Calculated properties

DFT (LDA) gives tetragonal Pt4Fe (I4/m) a net moment per formula unit of 3.66 μB.

DFT-PBEsol predicts that LiFeSn2O6 (R3) (remark: not the ground state) has a net moment per formula unit of 5.0 μB.

PBE0 gives KIF6 (Fm-3m) a net moment per formula unit of 0.00 μB.

PBE+D3(BJ)+U predicts that trigonal Zn2EuP2 (P-3m1) has a net moment per formula unit of 7.0 μB.

optPBE-vdW predicts that orthorhombic Ni5Ge (Cmmm) has a net moment per formula unit of 0.64 μB.

HSEsol gives MnCoOS (Cm) a net moment per formula unit of 0.00 μB.

PBE+U predicts that orthorhombic Zn7EuRb2 (Cmcm) has a net moment per formula unit of 0.00 μB.

DFT (r2SCAN) predicts that monoclinic TlVO5Te (Cc) has a net moment per formula unit of 0.00 μB.

r²SCAN+rVV10 predicts that rhombohedral SmNaSe2 (R3m) (remark: 4f moments left out) has a net moment per formula unit of 0.00 μB.

r²SCAN+rVV10 gives monoclinic K3TeF7 (Cm) a net moment per formula unit of 0.00 μB.

v2-sregTM predicts that rhombohedral Ru2MnMg (R-3m) has a net moment per formula unit of 0.00 μB.

r²SCAN+rVV10 predicts that K2Cu3S2I (R-3m) has a net moment per formula unit of 0.00 μB.

r²SCAN+U predicts that triclinic Ni16GeSi15O48 (P1) has a net moment per formula unit of 0.00 μB.

DFT (r2SCAN) predicts that orthorhombic InCdMg5NaO8 (Immm) has a net moment per formula unit of 0.00 μB.

DFT (r2SCAN) gives orthorhombic GaLuSr2Se5 (Cmc2_1) a net moment per formula unit of 0.00 μB.

DFT-PBEsol predicts that tetragonal Ni2PtCo (P4mm) (remark: another spin order may be lower) has a net moment per formula unit of 3.34 μB.

r²SCAN+U predicts that MnTiIrO6 (P21/c) (remark: the magnetic order is undecided) has a net moment per formula unit of 0.02 μB.

DFT (r2SCAN) predicts that monoclinic HfSb2O7 (C2/c) has a net moment per formula unit of 0.00 μB.

r²SCAN+rVV10 gives trigonal Zn5Te4Se (P3m1) a net moment per formula unit of 0.00 μB.

DFT-PBE gives tetragonal FeNi3 (I4/mmm) a net moment per formula unit of 4.57 μB.

DFT (r2SCAN) gives tetragonal Zn2NiTi3 (P4mm) (remark: the magnetic order is undecided) a net moment per formula unit of 0.00 μB.

r²SCAN+rVV10 gives hexagonal Nb4ScTe8 (P6_3/mmc) a net moment per formula unit of 0.00 μB.

mBJ predicts that RbCuMnTe2 (F222) (remark: another spin order may be lower) has a net moment per formula unit of 5.0 μB.

r²SCAN+U+rVV10 predicts that Cd3MnCl8 (R-3m) has a net moment per formula unit of 0.00 μB.